DFT results

## intermetallic LiSc₃Ru₂(101̄3) (space group No. 164)
r2SCAN meta-GGA results
surface energy: 1.47 J/m2

## orthorhombic Sr₃Sn₂O₇ (100)/orthorhombic Sr₃P₄ (110)
r2SCAN+rVV10 results
work of separation: 0.76 J/m²
shortest distance across: 2.42 Å
interface dipole: -0.99 eV

## Nb3V4Sn2 (space group P-3m1)
r2SCAN meta-GGA results
remark: The state that began with all its spins parallel has moments of quite other sizes, and lies 115 meV per spin above this order in r2SCAN, which is far less than in the model. So its spins don't follow the model, and none of these values can be relied on
Neel temperature: 1380 K
mean field temperature: 1890 K
Curie Weiss temperature: -607 K
magnon bandwidth: 702 meV

## amorphous Si95Al5 oxynitride with 52% N
r2SCAN+rVV10 results
remark: a learned potential made the glass
mean Born charge (Al): 2.76 e
mean Born charge (N): -2.22 e
mean Born charge (O): -1.86 e
mean Born charge (Si): 3.24 e